{"compound": "1T-hafnium(IV) selenide", "space_group": "P-3m1, trigonal", "method": "rVV10", "conventional cell volume (Z = 1) [Å³]": 77.61, "volume per atom [Å³]": 25.87}
{"compound": "strontium manganese oxide (Sr26MnO27)", "space_group": "Fm-3m, cubic", "method": "r2SCAN0", "conventional cell volume [Å³]": 3612, "number of formula units Z": 4}
{"compound": "intermetallic NaSrHgBi", "space_group": "F-43m, cubic", "method": "SevenNet-0 (machine-learned potential)", "conventional cell volume (16 atoms) [Å³]": 500.4}
{"compound": "NaAcCu2Sb2", "space_group": "P-3m1", "method": "DFT-r2SCAN", "conventional cell volume [Å³]": 150.7, "number of formula units Z": 1, "volume per atom [Å³]": 25.11}
{"compound": "intermetallic Nb2Ir3", "space_group": "Immm, orthorhombic", "method": "AM05", "conventional cell volume [Å³]": 153.4, "number of atoms in the cell": 10}
{"compound": "LiNbO3-type zinc metagermanate", "space_group": "R3c, rhombohedral", "method": "DFT-PBEsol", "conventional cell volume (hexagonal axes) [Å³]": 294.9, "number of formula units Z": 6}
{"compound": "Ga4NAs2Bi", "space_group": "I-42m", "method": "DFT-HSE06", "conventional cell volume (16 atoms) [Å³]": 334.7}
{"compound": "lead niobium tin oxide (Pb2NbSnO6)", "space_group": "P4/mmm, tetragonal", "method": "MACE-MPA-0 (machine-learned potential)", "conventional cell volume [Å³]": 140.3, "number of formula units Z": 1}
{"compound": "potassium lithium selenide (KLi3Se2)", "space_group": "C2/m, monoclinic", "method": "r2SCAN+rVV10", "conventional cell volume (24 atoms) [Å³]": 525.1}
{"compound": "CuAu-ordered Ga2SbAs", "space_group": "P-4m2", "method": "DFT-r2SCAN", "conventional cell volume (4 atoms) [Å³]": 102.9, "volume per atom [Å³]": 25.72}
{"compound": "MoSSe", "space_group": "P3m1, trigonal", "method": "GFN1-xTB (tight binding)", "remark": "doubtful: it relaxed to a cell whose proportions differ from the given one's by over 8%", "conventional cell volume [Å³]": 227.3, "number of atoms in the cell": 12}
{"compound": "barium vanadium fluoride (BaV2F6)", "space_group": "P6_3/mcm, hexagonal", "method": "DFT-r2SCAN", "conventional cell volume (18 atoms) [Å³]": 289.3, "volume per atom [Å³]": 16.07}
{"compound": "chromium niobium vanadium oxide (CrNbVO6)", "space_group": "Cmmm, orthorhombic", "method": "r2SCAN+U", "conventional cell volume (36 atoms) [Å³]": 378.0}
{"compound": "SnGeS2", "space_group": "Pmn21", "method": "vdW-DF", "conventional cell volume [Å³]": 213.6, "number of formula units Z": 2, "volume per atom [Å³]": 26.70}
{"compound": "ReB2 (rhenium diboride)", "space_group": "R-3m, rhombohedral", "method": "r2SCAN+SOC", "conventional cell volume (hexagonal axes, 18 atoms) [Å³]": 159.8}
{"compound": "intermetallic V2MoWPd8", "space_group": "I4/mmm, tetragonal", "method": "DFT-PBEsol", "conventional cell volume [Å³]": 343.3, "number of formula units Z": 2}
{"compound": "GeH (germanium monohydride)", "space_group": "P6_3mc, hexagonal", "method": "DFT-HSE06", "conventional cell volume (Z = 4) [Å³]": 165.8, "volume per atom [Å³]": 20.73}
{"compound": "Pd (palladium)", "space_group": "Fm-3m, cubic", "method": "SCAN", "conventional cell volume [Å³]": 59.48, "number of atoms in the cell": 4}
{"compound": "WHfMo2S8", "space_group": "P-6m2", "method": "r2SCAN+D3(BJ)-ATM", "conventional cell volume [Å³]": 229.0, "number of formula units Z": 1}
{"compound": "AlB2-type hafnium diboride", "method": "DFT-r2SCAN", "conventional cell volume (3 atoms) [Å³]": 29.67, "volume per atom [Å³]": 9.890}
{"compound": "B6BrK3O10", "space_group": "R3m, rhombohedral", "method": "BLYP", "conventional cell volume (hexagonal axes, Z = 3) [Å³]": 838.8, "volume per atom [Å³]": 13.98}
{"compound": "intermetallic Na2PdAg3", "space_group": "R-3m, rhombohedral", "method": "DFT-PBE", "conventional cell volume (hexagonal axes, Z = 3) [Å³]": 372.1}
{"compound": "lanthanum silver selenide (LaAg5Se4)", "space_group": "C2/m, monoclinic", "method": "SG4", "conventional cell volume [Å³]": 462.8, "number of formula units Z": 2}
{"compound": "RhO(OH) (rhodium(III) oxide hydroxide)", "space_group": "Pna2_1, orthorhombic", "method": "r2SCAN+D4", "conventional cell volume (Z = 4) [Å³]": 130.6}